First-principles data

According to r2SCAN, BaIr2AsP (I4mm) has a real permittivity ε′ at 633 nm of 4.4 and a dielectric loss factor ε″ at 633 nm wavelength of 11.

According to r2SCAN, intermetallic Ca3Pd2Cu7 (R-3m) has an elastic modulus c11 of 135 GPa, an elastic modulus c12 of 68.3 GPa, an elastic modulus c13 of 65.4 GPa, an elastic modulus c33 of 154 GPa, an elastic modulus c44 of 34.2 GPa and an elastic modulus c14 of 3.5 GPa.

At the r²SCAN+rVV10 with HSE06 band edges level, a Hg vacancy (V_Hg) in mercury beryllium telluride (Hg3BeTe4) (I-42m) (2a site (0, 0, 0), most favorable growth conditions for the defect) shows an energy of formation for net charge +2 with the electron chemical potential at the VBM of 1.52 eV, an energy of formation for net charge 0 with the electron chemical potential at the VBM of 1.37 eV, an energy of formation for net charge -1 with the electron chemical potential at the VBM of 1.39 eV and an energy of formation for net charge -2 with the electron chemical potential at the VBM of 1.46 eV.

At the r2SCAN level, the 119Sn Mössbauer spectrum of intermetallic Sc2RhSn6 (Cmmm) shows a site-averaged isomer shift δIS (CaSnO3 or SnO2 reference) of 2.04 mm/s.

At the HSE06 level, Cr on Y's site in hexagonal Y2O2S (P-3m1) shows an ε(+/0) − Ev of 1.13 eV, an Ec − ε(+/0) of 3.01 eV, an ε(0/-) − Ev of 1.69 eV, an Ec − ε(0/-) of 2.45 eV, an ε(-/2-) − Ev of 4.12 eV and an Ec − ε(-/2-) of 0.02 eV.

At the r2SCAN level, intermetallic HfCrAl6 (P4/mmm) shows an average Hf Bader charge of 0.66 e, an average Cr Bader charge of -0.05 e and an average Al Bader charge of -0.10 e.

According to r2SCAN, lanthanum magnesium gallium oxide (LaMg2GaO5) (P-1) has a theoretical electronic band gap of 3.3 eV.

At the r²SCAN+rVV10, against HSE06's band edges level, a P atom occupying a Se lattice site (P_Se) in ordered Mg0.25Cd0.5Zn0.25Se (I-4) shows a distance of the deepest charge transition level from the closer band edge of 0.91 eV and a P acceptor ionization energy of 0.91 eV.

According to r2SCAN, intermetallic Y2MgFe (P4/mmm) has an atomisation energy per atom of 3.59 eV atom⁻¹ and a D_calc of 4.35 g/cc.

At the PBEsol level, a neutral O interstitial in Hf3Zr3CN5 (Pmm2) (24-atom cell, from the pure elements) shows a ΔEf of 0.1 eV.

At the r2SCAN level, intermetallic BaMgAu2Sn (I-4m2) shows a Vzz at the Ba nucleus of 5.93 ×10²¹ V/m², a quadrupole asymmetry parameter for barium of 0.00, a Ba quadrupolar coupling magnitude of 33.8 MHz, a highest nuclear quadrupole resonance frequency of barium of 16.9 MHz, a Vzz at the Mg nucleus of 1.00 ×10²¹ V/m² and a quadrupole asymmetry parameter for magnesium of 0.00.

At the r2SCAN level, barium platinum phosphide (BaPtP) (P213) shows an average volume of barium atoms by Bader partitioning of 25.5 Å3, an average volume of platinum atoms by Bader partitioning of 25.4 Å3 and an average volume of phosphorus atoms by Bader partitioning of 20.0 Å3.

At the r2SCAN level, lithium ytterbium chloride (LiYb2Cl5) (C2/c) shows a mean phonon frequency ⟨ω⟩ for Li atoms of 247 1/cm, a mean phonon frequency ⟨ω⟩ for Yb atoms of 73 1/cm and a mean phonon frequency ⟨ω⟩ for Cl atoms of 163 1/cm.

According to r2SCAN, barium palladium zinc germanide (Ba2PdZn3Ge4) (P-4m2) has an imaginary part of the interband dielectric function at 0.5 eV of 67, an imaginary part of the interband dielectric function at 0.75 eV of 52, an imaginary part of the interband dielectric function at 1 eV of 37, an imaginary part of the interband dielectric function at 1.25 eV of 15, an imaginary part of the interband dielectric function at 1.5 eV of 11 and an imaginary part of the interband dielectric function at 2 eV of 14.

According to MS-PBEl, YCuO3 (R-3c) (+0.8% biaxial strain in the (0001) plane) has an electronic density of states near the Fermi level (within about 0.2 eV) of 0.234 states/eV per atom.

At the r2SCAN level, potassium gold oxide (KAuO) (I4/mmm) (300 K) shows an a-axis phonon thermal conductivity κph of 2.2 W/(m K), a κ_lat (b axis) of 2.2 W/(m K) and a lattice thermal conductivity κl in the c direction of 2.3 W/(m K).